Task: estimate the hybrid DFT (HSE06) result for Mg3Au4Al (I4/mmm).
Answer: unit cell volume 275.7 Å³ and number of atoms in the cell 16

Task: estimate the MACE-MPA-0 (machine-learned potential) result for Mg3Cd3S5Se (P3m1).
Answer: volume of the conventional unit cell 305.2 Å³ and number of atoms in the cell 12

Q: What does DFT (r2SCAN) give for the sodium lithium lanthanum arsenide NaLi2LaAs2 (P-3m1)?
A: The conventional cell volume is 123.5 Å³ and the number of atoms in the cell is 6.

Task: estimate the r2SCAN+rVV10 result for NaZn2InTe4 (I-42m).
Answer: conventional cell volume (Z = 2) 518.1 Å³